First-principles data

Calculations on monoclinic GST in Cm with HSE06 + SOC yield a thermopower S (undoped, best-conducting direction, 300 K) of -66 μV/K, a thermopower S (undoped, best-conducting direction, 600 K) of -91 μV/K, a thermopower S (undoped, best-conducting direction, 900 K) of -97 μV/K, an undoped Seebeck coefficient along the second-best conducting direction at 300 K of 132 μV/K, an undoped Seebeck coefficient along the second-best conducting direction at 600 K of 164 μV/K and an undoped Seebeck coefficient along the second-best conducting direction at 900 K of 163 μV/K. Calculations on Ba2BiInSe5 in Cmc21 with r²SCAN + SOC yield a Seebeck tensor component S_aa at 900 K without doping of -479 μV/K, a Seebeck coefficient along b at zero doping and T = 900 K of -264 μV/K and an undoped thermopower at 900 K with ∇T along c of 385 μV/K. Calculations on monoclinic Ag2HgSnTe2S2 in C2 with HSE06 + SOC yield an intrinsic thermopower at 300 K of -613 μV/K, an intrinsic thermopower at 600 K of -354 μV/K and an intrinsic thermopower at 900 K of -243 μV/K. Calculations on Ag2GeS3 in Cc with HSE06 + SOC yield an intrinsic thermopower at 900 K of -697 μV/K. Calculations on rhombohedral KPt2S3 in R-3m with r²SCAN + SOC (remark: The undoped crystal's own electrons and holes change the coefficient by 10 μV/K or more up to 10¹⁸ per cm³ at 900 K, and the second set's often at heavier doping and lower temperature too. Those values hang on the gap, and on giving electrons and holes the same relaxation time. r2SCAN usually makes a gap too narrow. HSE06 gives these bands a gap of 2.03 eV) yield an intrinsic thermopower at 900 K of -602 μV/K. Calculations on rhombohedral ordered Mg0.2Cd0.8Se in R3m with HSE06 + SOC yield an intrinsic thermopower at 900 K of -735 μV/K. Calculations on tetragonal AgCu2NbSe4 in P-42m with r²SCAN + SOC yield a Seebeck tensor component S_aa at 900 K without doping of 25 μV/K and an undoped thermopower at 900 K with ∇T along c of 389 μV/K. Calculations on rhombohedral Sb2Te2S in R-3m with HSE06 + SOC yield a Seebeck tensor component S_aa at 300 K without doping of -105 μV/K, a Seebeck tensor component S_aa at 600 K without doping of -84 μV/K, a Seebeck tensor component S_aa at 900 K without doping of -61 μV/K, an undoped thermopower at 300 K with ∇T along c of 116 μV/K, an undoped thermopower at 600 K with ∇T along c of 140 μV/K and an undoped thermopower at 900 K with ∇T along c of 183 μV/K. Calculations on monoclinic KPrPdO3 in C2/m with r²SCAN + SOC (remark: The undoped crystal's own electrons and holes change the coefficient by 10 μV/K or more up to 10¹⁸ per cm³ at 600 K and up to 10²⁰ at 900 K, and the second set's often at heavier doping and lower temperature too. Those values, of which some even have their sign reversed, hang on the gap, and on giving electrons and holes the same relaxation time. r2SCAN usually makes a gap too narrow. In the DFT code and without spin-orbit coupling, HSE06 gives these bands a gap of 2.33 eV) yield an intrinsic thermopower at 600 K of -541 μV/K and an intrinsic thermopower at 900 K of -385 μV/K. Calculations on triclinic Cu2InAlSe2S2 in P1 with HSE06 + SOC yield a thermopower S (undoped, best-conducting direction, 900 K) of -576 μV/K, an undoped Seebeck coefficient along the second-best conducting direction at 900 K of -673 μV/K and an intrinsic thermopower along the third most conductive direction at 900 K of -684 μV/K. With HSE06 + SOC, we obtain for SbTeI in C2/m a thermopower S (undoped, best-conducting direction, 600 K) of -718 μV/K, a thermopower S (undoped, best-conducting direction, 900 K) of -470 μV/K, an undoped Seebeck coefficient along the second-best conducting direction at 600 K of -491 μV/K, an undoped Seebeck coefficient along the second-best conducting direction at 900 K of -353 μV/K, an intrinsic thermopower along the third most conductive direction at 600 K of 138 μV/K and an intrinsic thermopower along the third most conductive direction at 900 K of 96 μV/K. Calculations on BaCuScTe3 in Cmcm with HSE06 + SOC yield a Seebeck tensor component S_aa at 300 K without doping of 152 μV/K and a Seebeck tensor component S_aa at 900 K without doping of -38 μV/K.